Simulation summary

Ge2Te2Se (Fdd2); r2SCAN+rVV10; conventional cell volume (Z = 16) 2610 Å³
In3P2As (Imm2); r²SCAN; unit-cell volume (12 atoms) 319.6 Å³
Hf4TiN5 (I4/m); PET-OMat-S (machine-learned potential); volume of the conventional unit cell 226.4 Å³; number of formula units Z 2
Hg3Zn2Se5 (Cm); Stillinger-Weber (force field); unit cell volume 517.0 Å³; number of formula units Z 2
Cu8Ti15SiO40 (P1); r²SCAN; cell volume 667.5 Å³; number of atoms in the cell 64
SrPd2AuSi2 (Cmmm); r²SCAN; unit cell volume 219.7 Å³; number of atoms in the cell 12
M-yttrium orthoniobate; GGA-PBEsol; unit-cell volume 289.6 Å³; number of formula units Z 4
BaCaZn2Ge2 (P-6m2); MACE-MPA-0 (machine-learned potential); volume of the conventional unit cell 151.1 Å³; number of atoms in the cell 6
Sc2AlN3 (C2/m); GGA-PBEsol; volume of the unit cell (24 atoms) 248.1 Å³
RhNb15N16 (Fmm2); r²SCAN; unit-cell volume 1368 Å³; number of formula units Z 4; volume per atom 10.69 Å³
HfCdGa2 (C2/m); r2SCAN+D3(BJ)-ATM; cell volume V (Z = 2) 141.7 Å³
LiNbO3-type MgTiO3 (R3c); GGA-PBEsol; cell volume (hexagonal axes, Z = 6) 304.7 Å³; volume per atom 10.16 Å³
Ni2TeS2 (P3); r2SCAN+rVV10; unit cell volume (Z = 12) 1040 Å³
FeAlF5 (Immm); MACE-MPA-0 (machine-learned potential); unit cell volume 172.5 Å³; number of formula units Z 2; volume per atom 12.32 Å³
VPt (P21/m); GGA-PBEsol (remark: doubtful: it relaxed to a cell whose proportions differ from the given one's by over 8%); unit cell volume 55.14 Å³; number of atoms in the cell 4; volume per atom 13.78 Å³
Mg15CdO16 (Cmmm); HSE; unit cell volume 610.6 Å³; number of atoms in the cell 64; volume per atom 9.540 Å³
La3Pt2Ge4 (C2/m); PET-MAD-S 1.6 (machine-learned potential); unit-cell volume (Z = 2) 414.1 Å³
Ga8N2AsP3Sb2 (C2); HSE; unit-cell volume 624.0 Å³; number of formula units Z 2; volume per atom 19.50 Å³
B5Bi2As2Sb (R3m); MACE-MPA-0 (machine-learned potential); unit cell volume (hexagonal axes, Z = 3) 518.4 Å³; volume per atom 17.28 Å³
Ti3Cu2NiGaAl2 (Amm2); HSE; volume of the unit cell 255.7 Å³; number of atoms in the cell 18
Cd3HgZn4Se8 (R3m); SevenNet-0 (machine-learned potential); volume of the conventional unit cell (hexagonal axes) 1286 Å³; number of formula units Z 3
ScPt4 (P4/m); r²SCAN; unit-cell volume 313.8 Å³; number of atoms in the cell 20
Lu2Si2O7 (P21/m); r2SCAN+D3(BJ); volume of the unit cell 267.6 Å³; number of formula units Z 2
W2MoReS8 (P-6m2); GFN1-xTB (tight binding) (remark: doubtful: it relaxed to a cell whose proportions differ from the given one's by over 8%); unit cell volume 207.3 Å³; number of formula units Z 1